1. LiSrScF₆ [P312]: DFT (r2SCAN) magnetic moment per atom 0.0 μ_B/atom
2. SrMgSi [P4/nmm]: DFT (r2SCAN) magnetic moment per atom 0.0 μ_B/atom
3. La₂Yb₂Sb₃ [I2₁3]: DFT (r2SCAN) (remark: the magnetic order is undecided) magnetic moment per atom 0.1 μ_B/atom
4. EuGd₂TlN [P4/mmm]: DFT (r2SCAN) magnetic moment per atom 0.0 μ_B/atom